Computed values

compound; symmetry; functional; remark; result
rhombohedral Bi2S3 (bismuth(III) sulfide); No. 166; r²SCAN+SOC; The undoped crystal's own electrons and holes change the coefficient by 10 μV/K or more up to 10¹⁹ per cm³ at 600 K and up to 10²⁰ at 900 K, and the second set's often at heavier doping and lower temperature too. Those values, of which some even have their sign reversed, hang on the gap, and on giving electrons and holes the same relaxation time. r2SCAN usually makes a gap too narrow. HSE06 gives these bands a gap of 0.61 eV; "undoped electrical conductivity over relaxation time at 300 K 0.00066 ×10¹⁸ per Ω m s; undoped electrical conductivity over relaxation time at 600 K 0.10 ×10¹⁸ per Ω m s; undoped electrical conductivity over relaxation time at 900 K 0.75 ×10¹⁸ per Ω m s"
orthorhombic HfAs2 (hafnium diarsenide); No. 62; r²SCAN+SOC; The undoped crystal's own electrons and holes change the coefficient by 10 μV/K or more up to 10²⁰ per cm³ at 300 K, up to 10²⁰ at 600 K and up to 10²¹ at 900 K, and the second set's often at heavier doping and lower temperature too. Those values, of which some even have their sign reversed, hang on the overlap, and on giving electrons and holes the same relaxation time. r2SCAN can close a real gap; "intrinsic σ/τ along c at 300 K 23 ×10¹⁸ per Ω m s; intrinsic σ/τ along c at 600 K 26 ×10¹⁸ per Ω m s; intrinsic σ/τ along c at 900 K 30 ×10¹⁸ per Ω m s"
monoclinic Pd2Ni2Zr3Sb4; No. 6; r²SCAN+SOC; The undoped crystal's own electrons and holes change the coefficient by 10 μV/K or more up to 10²¹ per cm³ at 300 K, up to 10²¹ at 600 K and up to 10²¹ at 900 K, and the second set's often at heavier doping and lower temperature too. Those values, of which some even have their sign reversed, hang on the overlap, and on giving electrons and holes the same relaxation time. HSE06 gives these bands no gap; "undoped electrical conductivity over relaxation time at 300 K 32 ×10¹⁸ per Ω m s; undoped electrical conductivity over relaxation time at 600 K 34 ×10¹⁸ per Ω m s; undoped electrical conductivity over relaxation time at 900 K 35 ×10¹⁸ per Ω m s"
ε-hafnium dihydride; -; r²SCAN+SOC; The undoped crystal's own electrons and holes change the coefficient by 10 μV/K or more up to 10²¹ per cm³ at 300 K, up to 10²¹ at 600 K and up to 10²¹ at 900 K, and the second set's often at heavier doping and lower temperature too. Those values, of which some even have their sign reversed, hang on the overlap, and on giving electrons and holes the same relaxation time. r2SCAN can close a real gap. HSE06 gives these bands no gap; "undoped conductivity σ along lattice vector a divided by scattering time τ at 300 K 250 ×10¹⁸ per Ω m s; undoped conductivity σ along lattice vector a divided by scattering time τ at 600 K 250 ×10¹⁸ per Ω m s; undoped conductivity σ along lattice vector a divided by scattering time τ at 900 K 260 ×10¹⁸ per Ω m s; intrinsic σ/τ along c at 300 K 260 ×10¹⁸ per Ω m s; intrinsic σ/τ along c at 600 K 260 ×10¹⁸ per Ω m s; intrinsic σ/τ along c at 900 K 270 ×10¹⁸ per Ω m s"
monoclinic PdSe2O5; No. 15; r²SCAN+SOC; The undoped crystal's own electrons and holes change the coefficient by 10 μV/K or more up to 10¹⁸ per cm³ at 900 K, and the second set's often at heavier doping and lower temperature too. Those values hang on the gap, and on giving electrons and holes the same relaxation time. r2SCAN usually makes a gap too narrow. HSE06 gives these bands a gap of 2.84 eV; "intrinsic σ/τ along the most conductive axis at 600 K 0.00025 ×10¹⁸ per Ω m s; intrinsic σ/τ along the most conductive axis at 900 K 0.018 ×10¹⁸ per Ω m s; second-largest eigenvalue of the σ/τ tensor at zero doping and 600 K 9.6e-05 ×10¹⁸ per Ω m s; second-largest eigenvalue of the σ/τ tensor at zero doping and 900 K 0.0068 ×10¹⁸ per Ω m s; electrical conductivity divided by relaxation time (undoped, third-best conducting axis, 600 K) 2.5e-06 ×10¹⁸ per Ω m s; electrical conductivity divided by relaxation time (undoped, third-best conducting axis, 900 K) 0.00025 ×10¹⁸ per Ω m s"
monoclinic Sn2Cd2Sb3As; No. 5; HSE06+SOC; -; "intrinsic σ/τ along the most conductive axis at 300 K 0.26 ×10¹⁸ per Ω m s; intrinsic σ/τ along the most conductive axis at 600 K 0.91 ×10¹⁸ per Ω m s; intrinsic σ/τ along the most conductive axis at 900 K 1.8 ×10¹⁸ per Ω m s; second-largest eigenvalue of the σ/τ tensor at zero doping and 300 K 0.18 ×10¹⁸ per Ω m s; second-largest eigenvalue of the σ/τ tensor at zero doping and 600 K 0.66 ×10¹⁸ per Ω m s; second-largest eigenvalue of the σ/τ tensor at zero doping and 900 K 1.4 ×10¹⁸ per Ω m s"
SrP3; C2/m; HSE06+SOC; -; "undoped electrical conductivity over relaxation time at 300 K 0.0024 ×10¹⁸ per Ω m s; undoped electrical conductivity over relaxation time at 600 K 0.14 ×10¹⁸ per Ω m s; undoped electrical conductivity over relaxation time at 900 K 0.70 ×10¹⁸ per Ω m s"
AuOF; R-3; r²SCAN+SOC; The holes are so heavy that they may hop rather than move in bands, which the calculation assumes; "undoped conductivity σ along lattice vector a divided by scattering time τ at 900 K 8.3e-05 ×10¹⁸ per Ω m s; intrinsic σ/τ along c at 900 K 0.00012 ×10¹⁸ per Ω m s"